{"formula": "Y6P3TeS2", "sg": "C2/m", "xc": "DFT (PBEsol)", "unit cell volume (24 atoms) [Å³]": 540.3}
{"formula": "Bi2CoTiO6", "sg": "P21/c", "xc": "r2SCAN+U", "unit cell volume (Z = 2) [Å³]": 243.4}
{"formula": "CaYSn2", "sg": "Amm2", "xc": "r2SCAN meta-GGA", "cell volume V (8 atoms) [Å³]": 229.0}
{"formula": "PdAg7", "sg": "Fm-3m", "xc": "r2SCAN meta-GGA", "cell volume V [Å³]": 541.4, "number of formula units Z": 4}